DFT results

We ran r2SCAN on Ca₂IrPdSn₄ (Amm2, #38) and found that its volume is 22.7 Å³/atom.

We ran r2SCAN on LiErW₂O₈ (P2/c, #13) and found that its mean phonon frequency (Li) is 290 cm-1, its mean phonon frequency (Er) is 125 cm-1, its mean phonon frequency (W) is 197 cm-1 and its mean phonon frequency (O) is 474 cm-1.

We ran r2SCAN on Y₂ScAl₂ (Immm, #71) and found that its interband ε2 (0.5 eV) is 56, its interband ε2 (0.75 eV) is 39, its interband ε2 (1 eV) is 32, its interband ε2 (1.25 eV) is 29, its interband ε2 (1.5 eV) is 21 and its interband ε2 (2 eV) is 13.

We ran r²SCAN+rVV10 on Ca₂LaInTe₄ (P2/m, #10) and found that its states at the Fermi level per eV per atom of its element (Te 5p) is 0.019.

When V₄In₃ (P6/mmm, #191) is calculated with r2SCAN (remark: not the ground state; doubtful), the lowest optical phonon at the zone centre (negative if imaginary) is 28.51 cm⁻¹.

We ran DD-r²SCANH on CHCl₃ (P6₃, #173) (P = 3 GPa) and found that its calculated smallest direct gap is 8.457 eV.

When ScSi₂ (C2/m, #12) is calculated with r2SCAN (remark: metallic, and in good metals electrons carry most of the heat), the bulk over shear modulus is 1.66, the longitudinal sound speed is 7.37 km/s, the transverse sound speed is 4.26 km/s, the mean sound speed is 4.73 km/s, the Debye temperature is 543 K and the minimum lattice thermal conductivity is 1.3 W/(m K).

We ran PBEsol on CsCl-type OsAl (100) and found that its work function is 4.14 eV.